HSE06, corrected for spin-orbit coupling predicts that Heusler Pd2TiSn has a heat of formation of -0.7 eV per atom. r²SCAN predicts that tetragonal Ta4WRu3 (No. 139) has a Ta 5d partial density of states at the Fermi level per eV per Ta atom of 0.64, a W 5d partial density of states at the Fermi level per eV per W atom of 0.17 and a Ru 4d partial density of states at the Fermi level per eV per Ru atom of 0.74. LDA gives the (100) face of monoclinic CaAuBiSe3 (No. 11) (15.1 Å thick film) a conduction band minimum below the vacuum level of 4.6 eV. r²SCAN gives Y2CuSn (Amm2) an electric field gradient Vzz at Cu of 2.20 ×10²¹ V/m², a (Vxx − Vyy)/Vzz at the Cu site of 0.69, a Cu quadrupolar coupling constant CQ (absolute value) of 11.7 MHz, a highest Cu NQR frequency of 6.31 MHz, an electric field gradient Vzz at Sn of -5.00 ×10²¹ V/m² and a (Vxx − Vyy)/Vzz at the Sn site of 0.37. r²SCAN gives D0a NbPt3 (at a temperature of 600 K) a third-order force as a percentage of the second-order force for classical thermal displacements of 23, a Γ_4ph as a percentage of Γ_total for heat-carrying phonons of 13 and a Wigner coherence term as a percentage of total κL of 8. r²SCAN + SOC gives holes in tetragonal Ca2MgSi2O7 (dicalcium magnesium disilicate) (No. 113) a (S²σ/τ)_max at room temperature of 22 ×10¹⁰ W/(m K² s), a (S²σ/τ)_max at T = 600 K of 33 ×10¹⁰ W/(m K² s) and a (S²σ/τ)_max at T = 900 K of 35 ×10¹⁰ W/(m K² s). r²SCAN predicts that rhombohedral MgMnC2O6 (No. 148) has a unit-cell edge length a of 4.703 Å and a lattice constant c of 15.26 Å. GGA-PBEsol predicts that the (213) face of tetragonal Ba4GaAl5MoO16 (No. 119) (remark: perhaps lowered by a distortion) has a surface energy σ of 1.1 J m⁻². r²SCAN gives tetragonal Ti2CoIr2AgAl2 (No. 115) a largest on-site spin moment (sphere-integrated) of 1.63 μ_B. r²SCAN predicts that hexagonal LaPdCu4 (No. 187) has a bare intraband plasma frequency ħω_p of 4.36 eV, a minimum unscreened plasma energy over polarizations of 3.39 eV, a quasi-static Q_LSPR (−ε1/ε2) at 633 nm of 0.34, a solar absorptance of an opaque sample of 35 %, a light transmittance τv of a 10 nm layer of 34 % and a mean imaginary dielectric constant ε₂ due to interband transitions at wavelengths of 800 to 2500 nm of 48. r²SCAN predicts that trigonal CdRhNpO6 (No. 163) has a magnetic moment of 0.0 μB per atom. r²SCAN+rVV10 gives Cs2Ho2PuSe6 (C2/m) a Pu–Se nearest-neighbor distance of 2.83 Å, a Ho–Se nearest-neighbor distance of 2.85 Å and a Cs–Se nearest-neighbor distance of 3.59 Å. r²SCAN with HSE06 band edges predicts that P replacing Zn in wurtzite zinc(II) oxide (growth conditions most conducive to defect formation) (remark: further charges may be stable) has a defect formation energy of the +3 charge state for EF at the valence band edge of -5.17 eV. r²SCAN predicts that tetragonal Au2CuAl (No. 119) has a real part of the dielectric function at 633 nm of -14 and an optical dielectric constant (imaginary part, 633 nm) of 19. r²SCAN shifted to the HSE06 gap + SOC predicts that orthorhombic HgBeTe2 (No. 33) has a computed absorption onset relative to the band gap of 0.25 eV, a lowest photon energy with direct absorption coefficient α_dir ≥ 10 μm⁻¹ of 2.57 eV, an absorption coefficient at 589 nm from direct transitions of 3.2 per μm and a photovoltaic efficiency limit of a 0.5 μm film from direct optical transitions of 24.1 %. r²SCAN+rVV10 predicts that rhombohedral Bi6TeO12 (No. 148) has a crystal density of 8.97 g cm⁻³, a signed distance to the hull of all other phases (positive above) of 17 meV per atom and a cohesive energy of 4.05 eV per atom. r²SCAN+rVV10 predicts that cubic BaZrO3(100) grown on cubic UO3(100) has a W_sep of 1.52 J m⁻², a shortest distance across the interface of 2.18 Å and an interface dipole (ID) of -3.62 eV. r²SCAN predicts that tetragonal CoCu5Al (No. 107) (remark: doubtful: it includes the strain energy of another functional's geometry) has a heat of formation of 0.0 eV per atom. r²SCAN predicts that orthorhombic YZn4Ga2 (No. 65) has a R(450 nm) of 60 %, a R(550 nm) of 63 %, a R(633 nm) of 61 % and a R(650 nm) of 60 %. r²SCAN gives BaSrZrS4 (P21/m) a mean bond length between the Zr site and its 4 nearest neighbours of 2.392 Å. GGA-PBEsol gives tetragonal Pd5InAs (No. 123) an average DOS within approximately ±0.2 eV of the Fermi level of 0.163 states/eV per atom. r²SCAN gives the (001) face of monoclinic Y4C7 (No. 14) (Y-terminated, with 2 C beneath, from the bulk band edges) a conduction band minimum below the vacuum level of 2.3 eV. r²SCAN gives orthorhombic V6Mo5As (No. 71) an absorption cross section per unit volume of a small sphere in water from 400 to 700 nm of 8.4 μm²/μm³ and an absorption cross section per unit volume of a small sphere in water from 700 to 1350 nm of 3.1 μm²/μm³. r²SCAN+rVV10 predicts that KPbSnBr6 (P-31c) has a mean Bader atomic volume of potassium of 22.3 Å^3, a mean Bader atomic volume of lead of 25.6 Å^3, a mean Bader atomic volume of tin of 18.6 Å^3 and a mean Bader atomic volume of bromine of 42.2 Å^3.